DFT results

At the r²SCAN level, EuAt2·2H2O (C2/c) shows an energy above the hull (EAH) of 3 meV atom⁻¹, a density of 6.14 g/cm^3 and a formation energy per atom including spin-orbit coupling of -1.198 eV per atom. At the r2SCAN+rVV10 level, RbSmGeSe4 (P212121) (remark: 4f levels left out) shows an energy above the hull (EAH) of 0.0 meV atom⁻¹ and a density of 4.98 g/cm^3. As measured, it has a density of 4.95 g/cm³ (orthorhombic, calculated from X-ray cell). At the r2SCAN+U level, PbCo(SeO4)2 (C2/m, #12) shows an energy above the hull (EAH) of 16 meV atom⁻¹, a density of 5.32 g/cm^3 and a formation energy per atom including spin-orbit coupling of -1.032 eV per atom. According to r2SCAN+rVV10, C8H16Cl2O4Pu (P-1, #2) has an energy above the hull (EAH) of 180 meV atom⁻¹, an atomization energy per atom of 4.36 eV per atom, a density of 2.56 g/cm^3 and a formation energy per atom including spin-orbit coupling of -0.605 eV per atom. According to r²SCAN, strontium manganese sulfide (SrMn2S4) (Fdd2, #43) has an energy above the hull (EAH) of 40 meV atom⁻¹, an atomization energy per atom of 4.19 eV per atom and a density of 3.51 g/cm^3. According to r²SCAN, calcium cobalt nitride (Ca3CoN3) (Cmcm, #63) has an energy above the hull (EAH) of 23 meV atom⁻¹, an atomization energy per atom of 4.45 eV per atom and a density of 3.50 g/cm^3. At the r2SCAN+rVV10 level, C28H20Cl2F10P2Pt (P-1, #2) shows an energy above the hull (EAH) of 263 meV atom⁻¹, an atomization energy per atom of 4.97 eV per atom, a density of 2.13 g/cm^3 and a formation energy per atom including spin-orbit coupling of -0.407 eV per atom. According to r2SCAN+rVV10, nitrous anhydride (N2O3) (P2_12_12_1, #19) has an energy above the hull (EAH) of 168 meV atom⁻¹, an atomization energy per atom of 3.67 eV per atom and a density of 1.91 g/cm^3. Measurements on N2O3 (solid) find a density of 1.782 g/cm³ (78 K). At the r2SCAN+rVV10 level, U(C2O4)2·2H2O (C2/c, #15) shows an energy above the hull (EAH) of 60 meV atom⁻¹, an atomization energy per atom of 5.46 eV per atom, a density of 3.71 g/cm^3 and a formation energy per atom including spin-orbit coupling of -1.527 eV per atom. At the r²SCAN level, Cr2S3 (P-3) shows an energy above the hull (EAH) of 0.0 meV atom⁻¹, an atomization energy per atom of 4.21 eV per atom and a density of 3.85 g/cm^3. Experiment gives Cr2S3 (phase not stated) a cohesive energy of 4.05 eV per atom (heats of formation) and a density of 3.77 g/cm³ (292 K). At the r2SCAN+U level, Cs3Np2OCl10 (C2/m, #12) shows an energy above the hull (EAH) of 13 meV atom⁻¹ and a density of 3.70 g/cm^3. According to r2SCAN+rVV10, C12H10Cl2HgN2O4 (P-1, #2) has an energy above the hull (EAH) of 214 meV atom⁻¹, an atomization energy per atom of 4.89 eV per atom, a density of 2.55 g/cm^3 and a formation energy per atom including spin-orbit coupling of -0.366 eV per atom.